Computed values

| formula | space group | theory | result |
|---|---|---|---|
| ZrHf2Mg | P4/mmm | r²SCAN | resistivity times mean free path along worst axis 21.6 ×10⁻¹⁶ Ω m² |
| Sn5Zn6Ca3 | Pmmn | r²SCAN | resistivity times mean free path along worst axis 36.6 ×10⁻¹⁶ Ω m² |
| Co3Mn4 | R-3 | r²SCAN | resistivity times mean free path along worst axis 19.3 ×10⁻¹⁶ Ω m²; spin polarisation of current 71 % |
| In4ScSr3 | P4/mmm | r²SCAN | resistivity times mean free path along worst axis 25.9 ×10⁻¹⁶ Ω m² |
| Ga2Pt2TiCa | P-3m1 | r²SCAN | resistivity times mean free path along worst axis 16.0 ×10⁻¹⁶ Ω m² |
| Ni3Cu3Te8 | R-3m | r²SCAN | resistivity times mean free path along worst axis 18.5 ×10⁻¹⁶ Ω m²; spin polarisation of current 24 % |
| Mn2Ca2C2N | C2/m | r²SCAN | resistivity times mean free path along worst axis 185 ×10⁻¹⁶ Ω m² |
| Sn3La5Br | P63/mcm | r²SCAN | resistivity times mean free path along worst axis 100 ×10⁻¹⁶ Ω m²; spin polarisation of current 93 % |
| Ga2Co2Mg | P4/mbm | r²SCAN | resistivity times mean free path along worst axis 37.9 ×10⁻¹⁶ Ω m² |
| YCo4Ge | Cmmm | r²SCAN | resistivity times mean free path along worst axis 19.9 ×10⁻¹⁶ Ω m² |
| Ga3Ru2Y3 | Cmcm | r²SCAN | resistivity times mean free path along worst axis 31.8 ×10⁻¹⁶ Ω m² |
| Pd2RhMo | R3m | r²SCAN | resistivity times mean free path along worst axis 15.7 ×10⁻¹⁶ Ω m² |
| Pt2Ca3Sb3 | Cmcm | r²SCAN | resistivity times mean free path along worst axis 46.0 ×10⁻¹⁶ Ω m² |
| Ga3Y | P63/mmc | r²SCAN | resistivity times mean free path along worst axis 31.3 ×10⁻¹⁶ Ω m² |
| Ba3Pd2O7 | I4/mmm | r²SCAN | resistivity times mean free path along worst axis 910 ×10⁻¹⁶ Ω m² |
| Zn4Cu5Sr2 | Fmmm | r²SCAN | resistivity times mean free path along worst axis 19.6 ×10⁻¹⁶ Ω m² |
| Ca3CuSn3 | C2/m | r²SCAN | resistivity times mean free path along worst axis 77.7 ×10⁻¹⁶ Ω m² |
| RhU2Si3 | P6/mmm | r²SCAN | resistivity times mean free path along worst axis 33.5 ×10⁻¹⁶ Ω m² |
| Ga8RuU2 | P4/mmm | r²SCAN | resistivity times mean free path along worst axis 40.4 ×10⁻¹⁶ Ω m² |
| Ga3Cu4RhLa2 | P-4m2 | r²SCAN | resistivity times mean free path along worst axis 25.4 ×10⁻¹⁶ Ω m² |
| InPd2SrGe | P4/nmm | r²SCAN | resistivity times mean free path along worst axis 21.7 ×10⁻¹⁶ Ω m² |
| ordered AgGa1.5Al1.5 | C2/m | r²SCAN | resistivity times mean free path along worst axis 14.0 ×10⁻¹⁶ Ω m² |
| Al3Ir2NiTiHf2 | Amm2 | r²SCAN | resistivity times mean free path along worst axis 216 ×10⁻¹⁶ Ω m² |
| V2CrTe4 | Cm | r²SCAN | resistivity times mean free path along worst axis 142 ×10⁻¹⁶ Ω m²; spin polarisation of current 72 % |
| InAu6Cu | Amm2 | r²SCAN | resistivity times mean free path along worst axis 11.5 ×10⁻¹⁶ Ω m² |
| InNi2Ti2 | P42/mnm | r²SCAN | resistivity times mean free path along worst axis 27.3 ×10⁻¹⁶ Ω m² |
| Pd5Co3 | Cmmm | r²SCAN | resistivity times mean free path along worst axis 11.3 ×10⁻¹⁶ Ω m²; spin polarisation of current 57 % |
| Sr2AgAu4Ga3 | P-4m2 | r²SCAN | resistivity times mean free path along worst axis 22.0 ×10⁻¹⁶ Ω m² |
| Mn3SiC | Cmcm | r²SCAN | resistivity times mean free path along worst axis 30.5 ×10⁻¹⁶ Ω m²; spin polarisation of current 11 % |
| Pt3MgSr2Ge4 | P-4m2 | r²SCAN | resistivity times mean free path along worst axis 22.9 ×10⁻¹⁶ Ω m² |
| LuEuLiS3 | C2/m | r²SCAN | resistivity times mean free path along worst axis 578 ×10⁻¹⁶ Ω m² |
| Ga2NiLa5 | Pbam | r²SCAN | resistivity times mean free path along worst axis 41.7 ×10⁻¹⁶ Ω m² |